Computed values

YMg9 (space group Cmmm) was studied in r2SCAN, where its net moment equals 0.00 μB/formula unit.
Th3P4-type U3As4 (space group I-43d, no. 220) was studied in PBE, where its net moment equals 6.00 μB/formula unit.
Within r2SCAN+rVV10, trigonal BiCs2Te2I (space group P-3m1, no. 164) is found to have a net moment of 0.00 μB/formula unit.
Within r2SCAN+rVV10, monoclinic RuNb2O7 (ruthenium niobium oxide) (space group C2/c, no. 15) is found to have a net moment of 0.00 μB/formula unit.
Within r2SCAN+rVV10, trigonal PbGeTeO6 (space group P312, no. 149) is found to have a net moment of 0.00 μB/formula unit.
Within SCAN, trigonal CrPtTe4 (chromium platinum telluride) (space group P-3m1, no. 164) (remark: another spin order may be lower) is found to have a net moment of 2.78 μB/formula unit.
monoclinic V2KBr3Cl3 (space group Cm, no. 8) was studied in r2SCAN (remark: another spin order may be lower), where its net moment equals 5.00 μB/formula unit.
Ca4VF10 (space group C2/m) was studied in r2SCAN+U, where its net moment equals 0.00 μB/formula unit.
Within WC, RbNaMnH6 (space group F-43m) (remark: another spin order may be lower) is found to have a net moment of 3.00 μB/formula unit.
Within r2SCAN+rVV10, tetragonal CuZn2AlS4 (copper zinc aluminum sulfide) (space group I-4, no. 82) is found to have a net moment of 0.00 μB/formula unit.
monoclinic LaScSnO5 (lanthanum scandium tin oxide) (space group P21/c, no. 14) was studied in r2SCAN+rVV10, where its net moment equals 0.00 μB/formula unit.
Within LDA, rhombohedral Rh-Co compound RhCo (space group R-3m, no. 166) (remark: another spin order may be lower) is found to have a net moment of 1.50 μB/formula unit.
tetragonal AuAlS2 (gold aluminum sulfide) (space group I-42d, no. 122) was studied in r2SCAN, where its net moment equals 0.00 μB/formula unit.
Rb3PbPu3Se8 (space group R-3m) was studied in r2SCAN+rVV10, where its net moment equals 13.00 μB/formula unit.
Na2GaIO6 (space group R3) was studied in r2SCAN, where its net moment equals 0.00 μB/formula unit.
Within PBEsol, tetragonal Mn-Ni compound MnNi5 (space group P4/mmm, no. 123) (remark: not the ground state) is found to have a net moment of 2.77 μB/formula unit.
Within r2SCAN, Ag9Ta8O24 (space group R-3) is found to have a net moment of 0.00 μB/formula unit.
tetragonal SrCaFe2O6 (strontium calcium iron oxide) (space group P4/mmm, no. 123) was studied in PBE (remark: another spin order may be lower), where its net moment equals 7.05 μB/formula unit.
orthorhombic Mg4In2N (magnesium indium nitride) (space group Cmmm, no. 65) was studied in r2SCAN, where its net moment equals 0.00 μB/formula unit.
Within PBEsol, cubic Pu-Ga compound Pu3Ga (space group Pm-3m, no. 221) (remark: not the ground state) is found to have a net moment of 16.14 μB/formula unit.
orthorhombic AgCd2GaS4 (silver cadmium gallium sulfide) (space group Pmn21, no. 31) was studied in HSE06+D3, where its net moment equals 0.00 μB/formula unit.
Within HSEsol, hexagonal Li2O2 is found to have a net moment of 0.00 μB/formula unit.
tetragonal Fe-Ni-Al-Ga compound Fe2Ni12AlGa (space group I4/mmm, no. 139) was studied in PBEsol (remark: another spin order may be lower), where its net moment equals 11.01 μB/formula unit.
cubic LiBa2TcO6 (lithium barium technetium oxide) (space group Fm-3m, no. 225) was studied in r2SCAN, where its net moment equals 0.00 μB/formula unit.